r2SCAN predicts that Ti2MoPt (space group Fm-3m) has an Im ε_inter at ħω = 0.5 eV of 39, an Im ε_inter at ħω = 0.75 eV of 46, an Im ε_inter at ħω = 1 eV of 39, an Im ε_inter at ħω = 1.25 eV of 46, an Im ε_inter at ħω = 1.5 eV of 43 and an Im ε_inter at ħω = 2 eV of 36.

r2SCAN predicts that Hf2TiIn (space group P4/mmm) has a plasma frequency of 2.57 eV, a Fermi-surface rms average of vF of 2.68 ×10⁵ m/s, a ρλ of 22.2 ×10⁻¹⁶ Ω m², a minimum plasma energy ħω_p of 2.26 eV, a highest plasma frequency ωp in any direction of 2.71 eV and a ρ × λ (best axis) of 20.1 ×10⁻¹⁶ Ω m².

HSE06 gives fluorine at the nitrogen position (FN) in a-Si0.3636N0.1818O0.4545 (mean over sites) (remark: this method failed its lab check in oxides; a learned potential made the glass; HSE06 spreads holes too much in silica; the carrier often lies away from the defect) a trap level Et − Ev (2+/+) of 2.09 eV, a trap depth Ec − Et (2+/+) of 3.36 eV, a trap level Et − Ev (+/0) of 0.96 eV, a donor ionization energy (+/0) of 4.50 eV, an acceptor ionization energy (0/−) of 4.57 eV and a trap depth Ec − Et (0/−) of 0.88 eV.

Experimentally, MnO (Fm-3m) has a density of 5.4 g/cm³ (manganosite). r2SCAN+U predicts that rock-salt manganese(II) oxide (space group Fm-3m) has a theoretical density of 5.38 g/cc.

r2SCAN with HSE06 band edges gives nitrogen on the tungsten site (NW) in Sr3WN4 (space group Pmn21) a number of unpaired electrons in the +2 charge state of 1 and a number of unpaired electrons in the -1 charge state of 0.00.

r2SCAN gives CsCl-type TmCd (space group Pm-3m) a resistivity temperature coefficient α at 300 K of 0.34 % per K, a resistivity ρ at T = 77 K of 4.3 μΩ·cm, a 8 nm wire resistivity at 300 K along the best of three axes of 31 μΩ·cm, a current-weighted carrier mean free path ℓ (300 K) of 6.1 nm, a Drude momentum relaxation time at 300 K of 10 fs and an electronic contribution to the thermal conductivity at 300 K (Wiedemann–Franz law) of 35 W/mK.

PBEsol gives BaCaMg (space group Imma) an electronic density of states near the Fermi level (within about 0.2 eV) of 1.220 states/eV per atom, an isotropic shear modulus μ (Hill approximation) of 8.37 GPa, a modulus of elasticity (Hill average) of 21.56 GPa, a directionally averaged bare plasma frequency of 2.507 eV, a directionally averaged resistivity–mean free path product of 25.54 10⁻¹⁶ Ω m² and a ν_VRH of 0.288.

r2SCAN gives the (101) surface of BaBS3 (space group P1) a surface energy γ of 0.36 J m⁻².